First-principles data

## delta2-MoN
DFT-r2SCAN results
formation energy per atom: -0.48 eV per atom
expt.: MoN (phase not stated): formation enthalpy = -17 kcal/mol

## tetragonal AcCuOS in P4/nmm, no. 129
DFT-r2SCAN results
shortest Cu–S bond length: 2.42 Å
shortest Ac–O bond length: 2.44 Å

## monoclinic Ag2S4SiZn in Pc, no. 7, substitutional aluminum impurity at the zinc site (Al(Zn))
DD-RSH-CAM results
(+/−) CTL above the VBM: 3.25 eV
(+/−) CTL below the CBM: 0.29 eV

## tetragonal Ge2HoRu2 in I4/mmm, no. 139
DFT-r2SCAN results
⟨q_Bader⟩(Ho): 1.72 e
⟨q_Bader⟩(Ru): -0.67 e
⟨q_Bader⟩(Ge): -0.19 e